Computed values

## trigonal Sn₂TeS₆ in P-31m
HSE06+D3 results
unit-cell volume: 216.3 Å³
number of formula units Z: 1
volume per atom: 24.04 Å³

## monoclinic indium bismuth oxide (In₂BiO₅) in C2/c
r2SCAN results
unit-cell volume: 451.9 Å³
number of atoms in the cell: 32

## monoclinic indium telluride (In₃Te₂) in C2/m
BEEF-vdW results
conventional cell volume: 340.9 Å³
number of atoms in the cell: 10
volume per atom: 34.09 Å³

## hexagonal Mo₂Cu₃Ni₃ intermetallic in P-6m2
PET-OMat-S (machine-learned potential) results
volume of the conventional unit cell (Z = 1): 99.14 Å³

## Sb2O(SO4)(TeO3) in P-1
r2SCAN results
conventional cell volume: 369.4 Å³
number of atoms in the cell: 24

## tetragonal VRe₂ intermetallic in I4/mmm
r2SCAN results
unit cell volume (6 atoms): 84.66 Å³

## In3AlSb2Bi2 in Cm
PBEsol results
conventional cell volume: 555.7 Å³
number of formula units Z: 2

## tetragonal Ta₈B₃C in P422
r2SCAN results
unit cell volume (12 atoms): 160.8 Å³

## InAl2As3 in Imm2
PBEsol results
unit cell volume (Z = 2): 294.1 Å³

## monoclinic yttrium copper selenide (YCuSe₂) in P2₁/c
r²SCAN+rVV10 results
cell volume V: 333.3 Å³
number of atoms in the cell: 16

## Fr3HBr2 in P-3m1
PBE0+SOC results
cell volume V (6 atoms): 279.8 Å³

## monoclinic lithium silver aluminum oxide (LiAg₂Al₃O₆) in C2/m
PBEsol results
unit cell volume (Z = 2): 255.1 Å³
volume per atom: 10.63 Å³

## Nb3Ni2 in I4/mmm
HSE06 results
unit-cell volume (10 atoms): 149.9 Å³

## cubic LaRh intermetallic in Fm-3m
PBE results
volume of the unit cell: 200.6 Å³
number of formula units Z: 4
volume per atom: 25.07 Å³

## ThMg2 in Fd-3m
r2SCAN results
unit cell volume: 625.3 Å³
number of atoms in the cell: 24

## AgHgInS3 in Cm
SCAN+rVV10 results
conventional cell volume (Z = 2): 294.7 Å³

## monoclinic Pt₂Pd₅ intermetallic in C2/m
r2SCAN results
volume of the conventional unit cell (Z = 2): 210.6 Å³
volume per atom: 15.04 Å³

## hexagonal ordered AlSe₀.₅S₀.₅ in P-6m2
PET-OMat-S+D3(BJ) (machine-learned potential) results
volume of the conventional unit cell (8 atoms): 183.3 Å³

## monoclinic TaPt₅ intermetallic in C2/m
HSE06 results
unit cell volume: 184.7 Å³
number of formula units Z: 2
volume per atom: 15.39 Å³

## CsPrCdTe3 in Cmcm
MACE-MPA-0 (machine-learned potential) results
volume of the unit cell: 982.1 Å³
number of formula units Z: 4

## monoclinic CoThI₅Br in P2₁
r²SCAN+U results
volume of the conventional unit cell: 760.2 Å³
number of atoms in the cell: 16

## orthorhombic iron tin fluoride (FeSnF₄) in Cmmm
revPBE results
conventional cell volume (Z = 2): 197.7 Å³

## cubic manganese rhodium nickel germanide (MnRhNiGe) in F-43m
PET-OMat-S (machine-learned potential) results
volume of the conventional unit cell: 211.0 Å³
number of atoms in the cell: 16

## hexagonal ordered Sn₀.₅Si₀.₅O₂ in P-6m2
r2SCAN results
conventional cell volume: 267.3 Å³
number of atoms in the cell: 12